Computed values

r2SCAN meta-GGA gives La$_{4}$PdSn$_{3}$ (space group Pmm2) an ω$_{p}$ of 2.08 eV, a Fermi velocity v$_{F}$ (rms) of 2.90 ×10⁵ m/s, a ρ$_{0λ}$ product of 35.4 ×10⁻¹⁶ Ω m², a minimum plasma frequency of 1.08 eV, a maximum Drude plasma frequency of 2.82 eV and a ρ$_{0λ}$ along the best axis of 20.0 ×10⁻¹⁶ Ω m².
r²SCAN with HSE06 band edges gives Hg vacancy in HgBeSe2 (space group I-42d) a (2+/0) CTL above the VBM of 0.37 eV, a (2+/0) CTL below the CBM of 1.49 eV, an acceptor ionization energy (0/1-) of 0.41 eV, a (0/1-) CTL below the CBM of 1.45 eV, a (1-/2-) CTL above the VBM of 0.59 eV and a (1-/2-) CTL below the CBM of 1.27 eV.
r²SCAN with HSE06 band edges gives a vacancy on the phosphorus sublattice (V$_{\mathrm{P}}$) in Mg$_{2}$ZnP$_{2}$ (space group P3m1) (position 1a, x/a = 0, y/b = 0, z/c = 0.61) (remark: further charges may be stable) a ZPL (h⁺ capture at q = 0) of 1.22 eV, a relaxation energy for hole capture in charge state 0 of 0.34 eV, an avg. phonon energy (h⁺ capture at q = 0) of 27 meV, a classical barrier for nonradiative hole capture in charge state 0 of 0.57 eV, a vertical emission energy for radiative hole capture by the 0 state of 0.88 eV and an emission FWHM at 300 K for hole capture in charge state 0 of 0.33 eV.
r²SCAN+rVV10 gives C32H34Cl4O6W2 (space group P-1) a number of electrons in occupied 2p states per O atom of 4.4, a centre of gravity of the occupied O 2p states with respect to the top of the valence band of -6.88 eV, a number of electrons in occupied 3p states per Cl atom of 5.0 and a centre of gravity of the occupied Cl 3p states with respect to the top of the valence band of -3.96 eV.
phonons at Γ and the response to a field (r²SCAN+rVV10) gives chalcopyrite-ordered Ga$_{2}$SbAs an ε$_{static}$ as supplied to AMSET of 15.1 and an effective POP energy of 32 meV.
r²SCAN+rVV10 gives Sr$_{2}$PtAs$_{3}$ (space group Fmmm) a volume-normalised absorption cross-section of a small spherical particle in water over 400–700 nm of 11 μm²/μm³ and a volume-normalised absorption cross-section of a small spherical particle in water over 700–1350 nm of 6.6 μm²/μm³.
DFT (PBEsol) gives Y$_{3}$N$_{2}$S (space group P-3m1) a bulk modulus of 140 GPa.
HSE12 predicts that Pb$_{2}$KCuS$_{2}$F$_{2}$ (space group P-4m2) (lattice parameters set to Pb$_{2}$AgCuS$_{2}$F$_{2}$ values) has a theoretical direct gap E$_{g}$,dir of 3.219 eV.
r²SCAN+rVV10 with HSE06 band edges predicts that a phosphorus substitutional on sulfur (P$_{\mathrm{S}}$) in RbDyS$_{2}$ (space group R-3m) (growth conditions most conducive to defect formation) has a formation energy with the Fermi level at midgap of 1.36 eV.
r2SCAN meta-GGA gives BaSr$_{2}$LaRh (space group P4/mmm) a mean interband ε″ (800–2500 nm) of 25.
r2SCAN meta-GGA gives Ag3Zn4 (space group Immm) an interband imaginary permittivity ε″ at 0.5 eV of 42, an interband imaginary permittivity ε″ at 0.75 eV of 17, an interband imaginary permittivity ε″ at 1 eV of 8.5, an interband imaginary permittivity ε″ at 1.25 eV of 8.7, an interband imaginary permittivity ε″ at 1.5 eV of 9.0 and an interband imaginary permittivity ε″ at 2 eV of 13.
MS1 gives Hf2VS2Se4 (space group P3m1) a density of states within about 0.2 eV of the Fermi energy of 0.217 states/eV per atom, an electron spin polarization in an energy window around E$_{F}$ of 69.35 % and a largest local spin magnetic moment μ$_{spin}$ of 1.484 μB.
r2SCAN meta-GGA predicts that Ni$_{8}$Ge$_{2}$B$_{3}$ (space group Pmmn) has a zz component of the Ge electric-field-gradient tensor in its principal axis system of 10.2 ×10²¹ V/m², a Ge quadrupolar asymmetry parameter η$_{Q}$ of 0.15, a Ge NQCC (absolute value) of 48.4 MHz and a max. NQR freq. (Ge) of 8.05 MHz.
r²SCAN+rVV10 predicts that amorphous silicon-arsenic-tellurium-selenium (23 at.% Si, 18 at.% As, 18 at.% Te and 41 at.% Se) (remark: a learned potential made the glass) has a vibrational specific heat (harmonic, T = 100 K) of 0.206 J g⁻¹ K⁻¹, a vibrational specific heat (harmonic, T = 150 K) of 0.250 J g⁻¹ K⁻¹, a vibrational specific heat (harmonic, T = 200 K) of 0.276 J g⁻¹ K⁻¹, a vibrational specific heat (harmonic, T = 250 K) of 0.293 J g⁻¹ K⁻¹, a vibrational specific heat (harmonic, T = 300 K) of 0.303 J g⁻¹ K⁻¹ and a vibrational specific heat (harmonic, T = 400 K) of 0.314 J g⁻¹ K⁻¹.
r²SCAN with HSE06 band edges predicts that a germanium substitutional on phosphorus (Ge$_{\mathrm{P}}$) in InSiP$_{3}$ (space group Pnma) (8d (0.1, 0.07, 0.59), at the defect's most favourable chemical potentials) has a formation energy with the Fermi level at midgap of 0.64 eV.
r²SCAN+D4 gives the (0001) facet of rhombohedral dibismuth tritelluride a surface energy of 0.12 J m⁻².
r²SCAN+U predicts that Pb2NiPuO8 (space group Cmmm) has a hole effective mass along b of 3.7 m_e, an a-axis hole effective mass of 4.0 m_e and a hole effective mass along [001] of 4.4 m_e.
r²SCAN + spin-orbit coupling gives KCrF3 (space group P4/mmm) a magnetocrystalline anisotropy coefficient of 0.99 MJ/m³ and a MAE of 0.45 meV per magnetic atom.
r2SCAN meta-GGA gives Ba3Au4Zn7 (space group C2/m) a ρλ product along the least favorable axis of 33.2 ×10⁻¹⁶ Ω m².
r2SCAN meta-GGA gives BaCuGa (space group P2$_{1}$3) a volume-normalised absorption cross-section of a small spherical particle in water over 400–700 nm of 21 μm²/μm³ and a volume-normalised absorption cross-section of a small spherical particle in water over 700–1350 nm of 4.6 μm²/μm³.
HSE06 hybrid DFT gives an aluminum substitutional on silicon (Al$_{\mathrm{Si}}$) in Ge$_{3}$SiO$_{8}$ (space group P3$_{2}$21) (remark: further charges may be stable) a free-to-bound emission linewidth at 300 K (electron capture in charge state 0) of 0.75 eV.
r²SCAN+rVV10 gives P63/mmc Mg(0001) on P21/m Nb2Se3(10-1) a work of separation of 0.831 J m⁻², a shortest nearest-neighbor distance across the interface of 2.60 Å and a contact potential difference Φ(Mg) − Φ(Nb$_{2}$Se$_{3}$) of -0.952 eV.
r2SCAN meta-GGA gives LaYCo$_{2}$Ge$_{2}$C (space group Cm) a formation enthalpy of -0.57 eV per atom.
r2SCAN meta-GGA gives Zr$_{3}$NiIr$_{2}$GaAl$_{2}$ (space group Amm2) a CIELAB lightness L* of 79, a colour parameter a* of -4, a yellowness (b*) of 2 and a chroma (C*$_{ab}$) of 4.